DFT results

tetragonal Ba2HfRuO6 in P4/mmm / DFT (r2SCAN) (remark: not the ground state) / unit-cell volume 137.2 Å³ / number of atoms in the cell 10 / volume per atom 13.72 Å³
Cs$_{4}$Li$_{3}$MgSbTe$_{3}$ in P4/nmm, #129 / HSE06+D3 / cell volume V (Z = 2) 777.4 Å³
Al$_{3}$In$_{2}$As$_{3}$Sb$_{2}$ in Cm, #8 / PET-OMAD-S (machine-learned potential) / cell volume V 547.4 Å³ / number of atoms in the cell 20 / volume per atom 27.37 Å³
Sr$_{4}$Nb$_{3}$O$_{10}$ in I4/mmm, #139 / DFT (r2SCAN) / volume of the conventional unit cell 467.5 Å³ / number of formula units Z 2
Y$_{2}$AsP in P4/mmm, #123 / PET-OMAD-S (machine-learned potential) / unit-cell volume 91.73 Å³ / number of formula units Z 1
SnPbGeSiO$_{8}$ in P2, #3 / SevenNet-l3i5 (machine-learned potential) / cell volume 131.3 Å³ / number of atoms in the cell 12
BiSc2N3 in Immm / DFT-PBE / unit-cell volume (12 atoms) 161.0 Å³
Ru$_{4}$TiAl$_{3}$ in Im$\bar{3}$m, #229 / DFT (r2SCAN) / unit cell volume 216.9 Å³ / number of formula units Z 2
Sr$_{2}$AgGa in Amm2, #38 / DFT (r2SCAN) / unit-cell volume (Z = 2) 252.0 Å³
ZrSi in Fm-3m / DFT-PBEsol / unit cell volume 152.6 Å³ / number of atoms in the cell 8 / volume per atom 19.07 Å³
FeAs4 in C2/m / DFT (r2SCAN) / conventional cell volume (10 atoms) 181.0 Å³
Ti2Ni in I4/mmm / PET-OMat-S (machine-learned potential) / cell volume V 87.81 Å³ / number of atoms in the cell 6 / volume per atom 14.64 Å³
Hf$_{2}$ZrTiS$_{4}$Se$_{4}$ in C2/m, #12 / SevenNet-0+D3(BJ) (machine-learned potential) / unit cell volume 526.5 Å³ / number of formula units Z 2
Cd$_{2}$HgS$_{3}$ in Cmc2$_{1}$, #36 / DFT-PBEsol / unit cell volume 600.8 Å³ / number of formula units Z 4 / volume per atom 25.04 Å³
Ca$_{2}$NiRh$_{4}$Sb$_{3}$ in P$\bar{4}$m2, #115 / DFT (r2SCAN) / cell volume (Z = 1) 198.5 Å³
Ca3PCl3 in Pm-3m / DFT-PBE / volume of the unit cell 186.5 Å³ / number of atoms in the cell 7